Simulation summary

[Eliashberg theory (on r2SCAN's linear response, with PBEsol's spin-orbit correction)] TaGa₂ [I4₁/amd, No. 141], spin-orbit: if heavy: isotropic Eliashberg Tc = 0.0 K, superconducting transition temperature from anisotropic Eliashberg theory in r2SCAN, including any correction for spin-orbit coupling = 0.1 K, λ = 0.31, r2SCAN logarithmically averaged phonon energy ħω_log, with the spin-orbit coupling correction if any = 13.3 meV, γ (r2SCAN, with SOC correction if any) = 2.27 mJ/(mol K²), λep⟨(ħω)²⟩ in r²SCAN, including any correction for spin–orbit coupling = 83 meV²
[isotropic Eliashberg theory in r2SCAN] HoPtGe [Pnma, No. 62]: isotropic Eliashberg Tc = 1.0 K
[isotropic Eliashberg theory in PBEsol] Sn₃As₂Te [P-3m1, No. 164]: isotropic Eliashberg Tc = 3.8 K
[isotropic Eliashberg theory in r2SCAN] TmGaAl [P-6m2, No. 187]: isotropic Eliashberg Tc = 0.3 K